Simulation summary

compound  symmetry  functional  remark  result  experiment
CsIn5S8  C2/m  DFT-r2SCAN  -  energy above the convex hull 1 meV atom⁻¹; cohesive energy (E_coh) 3.49 eV atom⁻¹; density 4.68 g/cc  -
CsWO2F3  Imma, no. 74  DFT-r2SCAN  -  energy above the convex hull 4 meV atom⁻¹; cohesive energy (E_coh) 5.24 eV atom⁻¹; density 5.19 g/cc; E_form (SOC) -2.803 eV atom⁻¹  -
Sn2SeS  Pmn2_1, no. 31  r2SCAN+rVV10  -  energy above the convex hull 5 meV atom⁻¹; cohesive energy (E_coh) 3.67 eV atom⁻¹; density 5.59 g/cc; E_form (SOC) -0.486 eV atom⁻¹  -
C11H14N2O5  P-1, no. 2  r2SCAN+rVV10  -  energy above the convex hull 344 meV atom⁻¹; cohesive energy (E_coh) 4.65 eV atom⁻¹; density 1.52 g/cc  -
RaCuTe2O7  Ama2, no. 40  DFT-r2SCAN  -  energy above the convex hull 0.0 meV atom⁻¹; cohesive energy (E_coh) 4.22 eV atom⁻¹; density 6.82 g/cc; E_form (SOC) -1.497 eV atom⁻¹  -
MgV2O6 (magnesium metavanadate)  C2/m, no. 12  DFT-r2SCAN  -  energy above the convex hull 19 meV atom⁻¹; cohesive energy (E_coh) 5.78 eV atom⁻¹; density 3.17 g/cc  -
LaCuTe2  P2/m, no. 10  r2SCAN+rVV10  -  energy above the convex hull 102 meV atom⁻¹; cohesive energy (E_coh) 4.47 eV atom⁻¹; density 6.29 g/cc; E_form (SOC) -1.123 eV atom⁻¹  -
CsNaPtBr6  P312, no. 149  r2SCAN+rVV10  -  energy above the convex hull 105 meV atom⁻¹; cohesive energy (E_coh) 2.90 eV atom⁻¹; density 4.11 g/cc; E_form (SOC) -1.016 eV atom⁻¹  -
C11H20Cl3NO3  P21  r2SCAN+rVV10  -  energy above the convex hull 174 meV atom⁻¹; cohesive energy (E_coh) 4.26 eV atom⁻¹; density 1.47 g/cc  -
Ni5Sb(PO4)6  R3, no. 146  r2SCAN+U  -  energy above the convex hull 115 meV atom⁻¹; density 3.81 g/cc; E_form (SOC) -1.885 eV atom⁻¹  -
Ca2ScTaO6  P2_1/m, no. 11  DFT-r2SCAN  -  energy above the convex hull 23 meV atom⁻¹; cohesive energy (E_coh) 6.80 eV atom⁻¹; density 5.46 g/cc; E_form (SOC) -3.477 eV atom⁻¹  -
Fr2TbAgBr6  Fm-3m, no. 225  r2SCAN+rVV10  4f levels left out  energy above the convex hull 0.0 meV atom⁻¹; density 5.63 g/cc; E_form (SOC) -1.799 eV atom⁻¹  -
C19H12N2O2  C2221  r2SCAN+rVV10  -  energy above the convex hull 230 meV atom⁻¹; cohesive energy (E_coh) 5.48 eV atom⁻¹; density 1.49 g/cc  -
Rb3KRu2O8  P-3m1, no. 164  DFT-r2SCAN  -  energy above the convex hull 8 meV atom⁻¹; cohesive energy (E_coh) 4.22 eV atom⁻¹; density 3.80 g/cc  -
Ti3O5  Cmc21  r2SCAN+U  -  energy above the convex hull 0.0 meV atom⁻¹; density 3.92 g/cc  Ti3O5 (monoclinic, C2/m): density = 4.24 g/cm³ (theoretical density)
KNaCe2Se4  P2/m  r2SCAN+rVV10  -  energy above the convex hull 15 meV atom⁻¹; cohesive energy (E_coh) 4.67 eV atom⁻¹; density 4.63 g/cc  -
VSe4Br  C2/c, no. 15  r2SCAN+rVV10  -  energy above the convex hull 70 meV atom⁻¹; cohesive energy (E_coh) 3.35 eV atom⁻¹; density 5.17 g/cc  -
Cs2LaPrS4  P2/m  r2SCAN+rVV10  4f levels left out  energy above the convex hull 2 meV atom⁻¹; density 4.39 g/cc  -
Cs3Nb2OCl10  I4/mmm, no. 139  r2SCAN+rVV10  -  energy above the convex hull 4 meV atom⁻¹; cohesive energy (E_coh) 4.08 eV atom⁻¹; density 3.27 g/cc  -
CoGa2F9  C2/m, no. 12  r2SCAN+U  -  energy above the convex hull 37 meV atom⁻¹; density 3.80 g/cc  -
Na2GaPuBr6  R3, no. 146  r2SCAN+U  -  energy above the convex hull 51 meV atom⁻¹; density 4.23 g/cc  -
BaFeF5  C2/c, no. 15  r2SCAN+U  -  energy above the convex hull 36 meV atom⁻¹; density 4.52 g/cc  BaFeF5 (phase not stated): density = 4.49 g/cm³ (tetragonal, directly measured density)
BaTcF6  R-3, no. 148  DFT-r2SCAN  -  energy above the convex hull 0.0 meV atom⁻¹; cohesive energy (E_coh) 4.92 eV atom⁻¹; density 5.05 g/cc  -
Pb2Te2O7  Cm  DFT-r2SCAN  -  energy above the convex hull 76 meV atom⁻¹; cohesive energy (E_coh) 3.87 eV atom⁻¹; density 6.87 g/cc; E_form (SOC) -1.062 eV atom⁻¹  -
Ga4SnSe7  Pc, no. 7  r2SCAN+rVV10  -  energy above the convex hull 0.0 meV atom⁻¹; cohesive energy (E_coh) 3.54 eV atom⁻¹; density 4.99 g/cc; E_form (SOC) -0.661 eV atom⁻¹  density = 5.009 g/cm³ (monoclinic, single crystal, X-ray density)
Fe3O4  Cmcm  r2SCAN+U  -  energy above the convex hull 91 meV atom⁻¹; density 5.56 g/cc  Fe3O4 (magnetite, Fd-3m): density = 5.2 g/cm³ (synthetic)
Ba3CaSe4  Cmmm, no. 65  r2SCAN+rVV10  -  energy above the convex hull 47 meV atom⁻¹; cohesive energy (E_coh) 4.80 eV atom⁻¹; density 4.75 g/cc  -
Bi4B6O15  C2/c  DFT-r2SCAN  -  energy above the convex hull 1 meV atom⁻¹; cohesive energy (E_coh) 5.67 eV atom⁻¹; density 7.35 g/cc; E_form (SOC) -2.033 eV atom⁻¹  -
RaGe7P12  R-3, no. 148  DFT-r2SCAN  -  energy above the convex hull 0.0 meV atom⁻¹; cohesive energy (E_coh) 3.68 eV atom⁻¹; density 4.15 g/cc; E_form (SOC) -0.217 eV atom⁻¹  -
C14H8Cl2  P-1, no. 2  r2SCAN+rVV10  -  energy above the convex hull 172 meV atom⁻¹; cohesive energy (E_coh) 5.40 eV atom⁻¹; density 1.64 g/cc  -
MgZn3W4O16  P2, no. 3  DFT-r2SCAN  -  energy above the convex hull 0.0 meV atom⁻¹; cohesive energy (E_coh) 5.75 eV atom⁻¹; density 7.66 g/cc; E_form (SOC) -2.260 eV atom⁻¹; cohesive energy with SOC 5.68 eV atom⁻¹  -
Cd4Be3Si3O12S  P-43n, no. 218  DFT-r2SCAN  -  energy above the convex hull 0.0 meV atom⁻¹; cohesive energy (E_coh) 5.32 eV atom⁻¹; density 4.30 g/cc  -